Simulation summary

According to r²SCAN, ScRhIrSi2 (I-4m2) has a number of electrons in occupied 3d states per Sc atom of 1.8, a scandium 3d band centre (filled states only, Fermi level at zero) of -2.33 eV, a number of electrons in occupied 4d states per Rh atom of 8.4, a rhodium 4d band centre (filled states only, Fermi level at zero) of -3.59 eV, a number of electrons in occupied 5d states per Ir atom of 8.1 and an iridium 5d band centre (filled states only, Fermi level at zero) of -3.83 eV. According to r2SCAN+rVV10, Y$_3$TaO$_7$(010) covered by In$_2$O$_3$(100) has a minimum distance across the interface d$_{min}$ of 2.09 Å. At the r2SCAN with HSE06 band edges level, C49-TiSi2 on InAs(110) (remark: this method failed a lab check: a barrier's change between two contacts on one III–V crystal; this method failed a lab check: a barrier's change between two nitrides or other such compounds on Si or Ge) shows an n-type Schottky barrier height of -0.38 eV and a p-type Schottky barrier height of 0.63 eV. According to r2SCAN with spin–orbit coupling, mobile electrons in Zn$_6$VO$_4$(PO$_4$)$_3$ (P1) (remark: The electrons are so heavy that they may hop rather than move in bands, which the calculation assumes) has a peak thermoelectric power factor per relaxation time at 300 K of 4.4 ×10¹⁰ W/(m K² s), a peak thermoelectric power factor per relaxation time at 600 K of 4.0 ×10¹⁰ W/(m K² s) and a peak thermoelectric power factor per relaxation time at 900 K of 3.1 ×10¹⁰ W/(m K² s). According to r²SCAN, SrRu$_2$SiP (I4mm) (remark: metallic, and in good metals electrons carry most of the heat) has an electronic thermal conductivity from the Wiedemann–Franz law at 300 K of 34 W/(m K), a bulk modulus divided by modulus of rigidity of 1.23, a v$_l$ of 5.26 km/s, a shear sound velocity of 3.29 km/s, an average sound speed v$_{avg}$ of 3.62 km/s, a Debye temp. of 412 K and a minimum lattice thermal conductivity κ$_{min}$ of 0.96 W/(m K). According to r²SCAN, BaIn$_2$Sn$_3$ (C2/m) has a formation energy from the elements of -0.3 eV/atom. According to r2SCAN with HSE06 band edges, a Tb$_{Zn}$ center in RbZnBe$_3$F$_9$ (P$\bar{6}$c2) has a ZPL energy for hole capture by the 0 charge state of 6.58 eV, a structural relaxation energy after a defect of charge 0 captures a hole of 3.16 eV, a mean phonon energy ħω for hole capture at q = 0 of 43 meV, a lower bound on the HR factor for hole capture at charge 0 of 74.2, a classical barrier ΔE$_b$ for non-radiative hole capture in the 0 charge state of 0.92 eV and an emission peak energy for radiative hole capture in charge state 0 of 3.42 eV. At the r2SCAN+rVV10 level, ScPt$_3$(111) covered by Ag(111) shows an ideal work of separation (W$_{sep}$) of 3.08 J/m2, a minimum distance across the interface d$_{min}$ of 2.85 Å and a contact potential difference Φ(film) − Φ(substrate) of -0.288 eV. At the r²SCAN level, Cs$_2$TiSe$_3$ (Cmcm) (lattice fixed to that of Cs$_2$ZrSe$_3$) shows a lowest ω$_{opt}$(Γ) (< 0 if imaginary) of 22.24 cm-1. At the r²SCAN level, the Mg 2p XPS peak of wolframite-type magnesium molybdate (reference: magnesium, in space group 194) shows a VBM-referenced binding energy (BE) of 47.88 eV, a core-electron binding energy shift (ΔCEBE) of -1.62 eV, an initial-state shift of -3.69 eV and a core-hole screening contribution to the binding energy shift of 2.07 eV. At the HSE level, Ga$_2$AlPSb$_2$ (Imm2) shows a formation energy from the elements of -0.3 eV/atom. At the r²SCAN level, Nd2Fe2O3Se2 (I4/mmm) (remark: 4f moments left out) shows a largest site-resolved magnetic moment of 3.19 μB, a saturation magnetization of 0.00 T and a lowest energy among non-FM spin configurations, referenced to FM of -46 meV per magnetic atom. According to GGA-PBEsol, tetragonal tungsten disilicide (I4/mmm) has a formation energy from the elements of -0.4 eV/atom. As measured, it has a formation enthalpy of -22 kcal/mol (C11 tetragonal). According to r2SCAN+U, FeGaIrO$_6$ (P$\bar{3}$1c) has an iron electric field gradient (V$_{zz}$) of -0.56 ×10²¹ V/m², an asymmetry parameter of the electric field gradient at Fe of 0.29, a gallium electric field gradient (V$_{zz}$) of -1.88 ×10²¹ V/m², an asymmetry parameter of the electric field gradient at Ga of 0.76, an unsigned quadrupole coupling constant (QCC) of Ga of 7.76 MHz and a highest-frequency Ga NQR line of 4.24 MHz. At the r²SCAN level, HfPd$_8$Sn$_2$ (C2/m) shows a volume-normalized absorption cross section of a small nanosphere in water (400–700 nm) of 15 μm²/μm³ and a volume-normalized absorption cross section of a small nanosphere in water (700–1350 nm) of 6.0 μm²/μm³. At the r²SCAN level, Ti$_2$RhPt (P4/mmm) shows a magnetic moment of 0.0 μB/atom. At the r2SCAN+rVV10 level, C$_{12}$H$_5$Cl$_2$N$_5$O$_7$ (P$\bar{1}$) shows an energy above hull (E$_{hull}$) of 626 meV/atom, a cohesion energy of 4.89 eV/atom and a mass per unit volume of 1.94 g/cm3. According to r²SCAN, a neutral O vacancy in La5Si3O13 (P63/m) (site 6h at 0.53 0.12 0.25, O-rich) (remark: Another defect let the crystal relax to a form that is 13 meV per atom lower, so the crystal is unstable at 0 K) has an unrelaxed formation energy E$_f$ of 6.22 eV. According to HSE, the (110) surface of Cd4Te3Se (P-43m) (ending in Cd over 2 Te, from the bulk band edges) has a conduction band minimum below the vacuum level of 4.4 eV. At the r2SCAN+rVV10 level, a PbFI/GeH heterobilayer shows an areal binding energy of 7.20 meV/Å^2, an interlayer spacing of 2.884 Å and an interface dipole Δ of -0.087 eV. According to r2SCAN+U, NiO (Fm-3m) has a magnetic moment of 0.0 μB/atom. At the r²SCAN level, Li$_2$HfAl$_9$ (P4/mmm) shows an average volume per atom of 16 Å^3/atom. According to r2SCAN+rVV10 with HSE06 band edges, a Mn$_{Ca}$ center in SrCa$_3$Te$_4$ (Cmmm) (site 2b, x/a = 0.5, y/b = 0, z/c = 0) has an unpaired-electron count n$_{unp}$ at a net charge of +1 of 4 and an unpaired-electron count n$_{unp}$ at a net charge of 0 of 5. At the r²SCAN level, penroseite (nickel diselenide) shows a saturation magnetization of 0.00 T and a lowest energy among non-FM spin configurations, referenced to FM of -122 meV per magnetic atom. At the r²SCAN level, VWMn$_4$ (F$\bar{4}$3m) shows a DOS at E$_F$ of 0.97 per eV per atom. According to r²SCAN, KGe2N3 (Cmc21) has a compression modulus of 157 GPa. According to r²SCAN, Li2MgTeSe4 (Imma) has an average Li Bader charge of 0.90 e, an average Mg Bader charge of 1.68 e, an average Te Bader charge of 0.98 e and an average Se Bader charge of -1.12 e. According to r²SCAN, manganese monogermanide (P6/mmm) has a partial DOS of Mn 3d states at E$_F$ per eV and Mn atom of 0.43, a partial DOS of Ge 4s states at E$_F$ per eV and Ge atom of 0.010 and a partial DOS of Ge 4p states at E$_F$ per eV and Ge atom of 0.14. At the r²SCAN level, NaLiNb$_2$Se$_4$ (P$\bar{3}$m1) (at T = 300 K) shows a cubic anharmonic force as a percentage of the harmonic force at classical thermal displacements of 16, a % of heat-carrying phonon scattering from 4ph processes of 7 and a percent of lattice heat conduction due to interband phonon tunneling of 2. According to HSE, Cs$_3$SbF$_6$ (R3) has a calculated min. direct gap of 5.96 eV, a calculated band-gap energy (incl. SOC) of 5.81 eV and a calculated spin-orbit-corrected direct band-gap energy of 5.92 eV. According to Stillinger-Weber (force field), Cd4Hg2SSe5 (P3m1) has a lowest ω$_{opt}$(Γ) (< 0 if imaginary) of 29.84 cm-1. According to PBEsol+DMFT, Ba$_2$Ni$_3$Sb$_2$O$_2$ (I4/mmm) has a largest persistent d-electron local moment in the paramagnet of 0.759 μB, a largest instantaneous d-shell magnetic moment of 1.154 μB and a quasiparticle mass enhancement factor m*/m$_b$ of 2.630.